Nb5Si3 (I4/mcm) was studied in DFT-r2SCAN, where its heat capacity C_v at 50 K equals 26.4 J/(mol K), its heat capacity C_v at 100 K equals 91.2 J/(mol K), its heat capacity C_v at 200 K equals 155.2 J/(mol K), its heat capacity C_v at 298 K equals 176.8 J/(mol K), its heat capacity C_v at 600 K equals 193.6 J/(mol K) and its heat capacity C_v at 1000 K equals 197.6 J/(mol K). As measured, it has a heat capacity of 43.349 cal/(mol K) (298 K).